Zr2V3Si4 (100) surface in P2_1/c | RPBE (remark: on (100), C next to Si, V and Zr, O to Zr) | DFT-RPBE energy of side-by-side CO dissociation products -1.81 eV